Calculated properties

Task: estimate the DFT (r2SCAN) result for orthorhombic Co6B [Pmmn] (remark: the magnetic order is undecided).
Answer: net spin moment 1.4 Bohr magnetons per atom

Task: estimate the r²SCAN with HSE06 band edges result for nitrogen on the oxygen site (N_O) in orthorhombic dithorium oxide phosphate [Cmce] (Wyckoff position 16g (0.17, 0.18, 0.42), chemical potential limit giving the lowest defect formation energy).
Answer: defect formation energy at mid-gap 1.44 eV

Task: estimate the r²SCAN+rVV10 result for C6I2F4 [P21/c].
Answer: m*_DOS (electrons) 1.2 m_0, Nc at 300 K 3.1e+19 cm⁻³, spacing of the two lowest CBs 0.05 eV, effective mass of holes 2.6 m_0, hole DOS mass mdh 2.7 m_0 and valence band effective density of states Nv at 300 K 1.1e+20 cm⁻³

Task: estimate the r²SCAN+rVV10 result for orthorhombic Dy3GaS6 [Cmc21].
Answer: G 35 GPa and Young's modulus 90 GPa